First-principles data

Q: What does r2SCAN with HSE06 band edges give for a substitutional fluorine impurity at the oxygen site in CsTa3O6(SeO3)2 (P-3m1) (crystallographic site 6i, (x, y, z) = (0.17, 0.83, 0.39))?
A: The (+1/0) CTL above the VBM is 4.13 eV and the (+1/0) CTL below the CBM is 0.01 eV.

Task: estimate the r2SCAN result for 15R-SiC (R3m).
Answer: calculated smallest direct band-gap energy E_g,dir 3.68 eV
As measured, SiC (3C, F-43m) has a smallest direct gap of 6.0 eV (298 K).

Q: What does HSE06 give for a substitutional carbon impurity at the oxygen site next to a substitutional titanium impurity at the indium site in cubic In2O3 (remark: the host may rearrange around C_O–Ti_In(+5); C_O–Ti_In(+5) may not be converged)?
A: The metastable (+6/+5) CTL above the VBM is 0.62 eV, the metastable (+6/+5) CTL below the CBM is 1.98 eV, the metastable (+5/+4) CTL above the VBM is 2.11 eV and the metastable (+5/+4) CTL below the CBM is 0.49 eV.

Q: What does r2SCAN with HSE06 band edges give for a substitutional thallium impurity at the lead site in PbUO2(SeO3)2 (Pmc21) (2b (0.5, 0.44, 0.2)) (remark: further charges may be stable)?
A: The ZPL energy for electron capture by the 0 charge state is 2.23 eV, the lattice relaxation energy for electron capture by the 0 charge state is 0.96 eV, the mean energy of the phonons coupled to electron capture by a center of charge 0 is 46 meV, the classical barrier height E_b for radiationless electron capture at defect charge 0 is 0.42 eV, the luminescence peak if a centre of charge 0 captures an electron radiatively is 1.27 eV and the FWHM at 300 K of the luminescence from electron capture by a centre of charge 0 is 0.59 eV.